First-principles data

## Ni₅Pt₄ in I4/mmm, #139
r²SCAN results
magnetic moment: 5.64 μB per formula unit

## GaCoYTe₅ in P3m1, #156
r2SCAN+rVV10 results
magnetic moment: 0.00 μB per formula unit

## UBe₄N₄ in I4/m, #87
r²SCAN results
magnetic moment: 0.00 μB per formula unit

## NbCo2B2 in Cmc21
r²SCAN results
magnetic moment: 0.00 μB per formula unit

## Ni3Co4Ge2 in P-3m1
HISS results
remark: another spin order may be lower
magnetic moment: 9.78 μB per formula unit

## Sc18C2O6N9H in Pmmm
r²SCAN results
magnetic moment: 0.00 μB per formula unit

## PtCaSi in P2₁3, #198
r2SCAN+rVV10 results
magnetic moment: 0.00 μB per formula unit

## Ta₁₂LiO₁₂ in P4/mmm, #123
r²SCAN results
magnetic moment: 0.00 μB per formula unit

## Cu₇Sr₂O₉ in P2/m, #10
HSE results
magnetic moment: 0.00 μB per formula unit

## NiAlMo₂ in Cmmm, #65
HSE results
remark: another spin order may be lower
magnetic moment: 0.68 μB per formula unit

## NaLiVF6 in P312
r²SCAN results
remark: another spin order may be lower
magnetic moment: 1.00 μB per formula unit

## Zn2OF2 in R3m
rev-vdW-DF2 results
magnetic moment: 0.00 μB per formula unit